DFT results

* Y2Ir4GeSi3 (P-4m2): r2SCAN small-sphere absorption in water over the 400–700 nm range 17 μm²/μm³, small-sphere absorption in water over the 700–1350 nm range 6.2 μm²/μm³
* CuCr₂P₄O₁₄ (No. 14): r2SCAN+U C46 13.3 GPa